DFT results

Within r²SCAN + SOC, p-type conduction in La$_{3}$RhO$_{6}$ (lanthanum rhodium oxide) [R$\bar{3}$] (remark: The undoped crystal's own electrons and holes change the coefficient by 10 μV/K or more up to 10¹⁸ per cm³ at 900 K, and the second set's often at heavier doping and lower temperature too. Those values hang on the gap, and on giving electrons and holes the same relaxation time. r2SCAN usually makes a gap too narrow. HSE06 gives these bands a gap of 3.23 eV; The holes are so heavy that they may hop rather than move in bands, which the calculation assumes) is found to have a S (600 K, doping 1e+18 cm⁻³) of 787 μV K⁻¹, a S (600 K, doping 1e+19 cm⁻³) of 588 μV K⁻¹, a S (600 K, doping 1e+20 cm⁻³) of 390 μV K⁻¹ and a S (600 K, doping 1e+21 cm⁻³) of 188 μV K⁻¹.
Within r²SCAN, intermetallic Ti$_{5}$Au$_{6}$Al [Immm] is found to have a Ti 3d PDOS at E$_{F}$ (states/eV/Ti atom) of 0.95, an Au 5d PDOS at E$_{F}$ (states/eV/Au atom) of 0.10 and an Al 3p PDOS at E$_{F}$ (states/eV/Al atom) of 0.31.
Within r²SCAN+rVV10, CsScGe$_{2}$Br$_{8}$ [P$\bar{3}$] is found to have a ΔE$_{f}$ of -1.27 eV/atom.
BaEr$_{2}$O$_{4}$ (barium erbium oxide) [Pnma] was studied in r²SCAN, where its C11 equals 208 GPa, its C12 equals 74.3 GPa, its C13 equals 86.4 GPa, its C22 equals 278 GPa, its C23 equals 90.9 GPa and its C33 equals 218 GPa.
Ba$_{3}$MnSn$_{2}$O$_{9}$ (barium manganese tin oxide) [P$\bar{3}$m1] was studied in r²SCAN+U, where its G equals 107 GPa, its Young's modulus equals 262 GPa, its lateral contraction ratio ν equals 0.23, its mass per unit volume equals 7.04 g/cm³, its bulk modulus B equals 160 GPa and its universal anisotropy factor A$_{U}$ equals 0.02.
SiCl$_{3}$At [Pmn2$_{1}$] (in the SiBr$_{3}$At lattice) was studied in HSE06+D3, where its calculated direct band gap equals 4.882 eV.
Nb$_{4}$Rh$_{4}$SbP$_{3}$ [P$\bar{4}$3m] was studied in HSE06, where its ΔE$_{f}$ equals -0.56 eV/atom.
Within r²SCAN, Sr$_{2}$Zn$_{4}$AlGe$_{3}$ (strontium zinc aluminum germanide) [P$\bar{4}$m2] is found to have an intensity reflection coefficient at 450 nm of 56 %, an intensity reflection coefficient at 550 nm of 48 %, an intensity reflection coefficient at 633 nm of 48 % and an intensity reflection coefficient at 650 nm of 48 %.
Within PBEsol, intermetallic AgLa$_{2}$Y [P4mm] (in the MgLa$_{2}$Y lattice) is found to have a calculated band gap E$_{g}$ of 0.00 eV.
Within r²SCAN+rVV10, NaCl(100)/Li$_{2}$O(111), lattice match 2 is found to have a work of interfacial separation of 0.256 J m-2, a shortest interatomic distance across the interface of 2.53 angstrom and an interface dipole of 0.186 eV.
Within r²SCAN with the coupling to phonons, Ti$_{2}$N$_{2}$F [I4/mmm] is found to have a Sommerfeld constant γ from r2SCAN of 7.20 mJ/(mol K²).
Sb2TeSe2 [R-3m] was studied in G0W0 with spin-orbit coupling, where its calculated band gap E$_{g}$ equals 0.45 eV.